Calculated properties

1. VCaLiO4 (space group #74): DFT (r2SCAN) net magnetic moment per f.u. 0.00 μB